DFT results

Task: estimate the MACE-MPA-0 (machine-learned potential) result for Sr3LaSe4 (Cmmm).
Answer: formation energy -2.02 eV/atom

Q: What does r²SCAN+rVV10 give for InBi<sub>2</sub> (P2<sub>1</sub>/m)?
A: The formation energy is 0.03 eV/atom.

Q: What does r2SCAN give for Ca8CuN2 (C2/m)?
A: The formation energy is -0.41 eV/atom.

Task: estimate the PBEsol result for Fe2TlS2 (I4/mmm).
Answer: formation energy -0.50 eV/atom